Formula & Space group & Case & Functional & Result \\
\hline
K4Be3O5 & C2/c & at 300 K & r2SCAN & median heat-carrier speed in the least thermally conductive direction 2.1 km/s; median phonon lifetime (heat-carrying modes, minimum-κ direction) 3.3 ps \\
K2NiVS4 & Fddd, #70 & T = 300 K & r2SCAN+rVV10 & median speed of the phonons responsible for heat conduction along the easiest heat-flow direction 1.8 km/s; median τ_ph (heat carriers, highest-κ direction) 1.9 ps \\
Sr2GaSiP & P21/m, #11 & T = 300 K & r2SCAN+rVV10 & median heat-carrier speed in the least thermally conductive direction 1.4 km/s; median phonon lifetime (heat-carrying modes, minimum-κ direction) 14 ps \\
Bi3InSn2Se8 & C2/m & at 300 K & r2SCAN+rVV10 & median heat-carrier speed in the least thermally conductive direction 0.84 km/s; median phonon lifetime (heat-carrying modes, minimum-κ direction) 18 ps \\
BaSrAs4 & Pm, #6 & T = 300 K & r2SCAN+rVV10 & median speed of the phonons responsible for heat conduction along the easiest heat-flow direction 1.6 km/s; median τ_ph (heat carriers, highest-κ direction) 6.1 ps \\
KNiAsO4 & R-3, #148 & T = 600 K & r2SCAN+U & median heat-carrier speed in the least thermally conductive direction 2.0 km/s; median phonon lifetime (heat-carrying modes, minimum-κ direction) 11 ps \\
MnZrTe3 & P21/m, #11 & T = 300 K & r2SCAN+rVV10 & median heat-carrier speed in the least thermally conductive direction 1.0 km/s; median phonon lifetime (heat-carrying modes, minimum-κ direction) 12 ps \\
CdI2-type CoBr2 & - & T = 300 K & r2SCAN+U+rVV10 & median heat-carrier speed in the least thermally conductive direction 1.3 km/s; median phonon lifetime (heat-carrying modes, minimum-κ direction) 26 ps \\
SrAl2Te4 & P4/nbm, #125 & T = 300 K & r2SCAN+rVV10 & median speed of the phonons responsible for heat conduction along the easiest heat-flow direction 1.5 km/s; median τ_ph (heat carriers, highest-κ direction) 12 ps \\
Nd2O2Te & I4/mmm, #139 & T = 300 K & r2SCAN & median speed of the phonons responsible for heat conduction along the easiest heat-flow direction 1.8 km/s; median τ_ph (heat carriers, highest-κ direction) 7.4 ps \\
V2O5 & Pnma, #62 & T = 300 K & r2SCAN+rVV10 & median speed of the phonons responsible for heat conduction along the easiest heat-flow direction 2.4 km/s; median τ_ph (heat carriers, highest-κ direction) 2.6 ps \\
In3Se4 & R-3m & at 300 K & r2SCAN+rVV10 & median speed of the phonons responsible for heat conduction along the easiest heat-flow direction 1.1 km/s; median τ_ph (heat carriers, highest-κ direction) 2.3 ps \\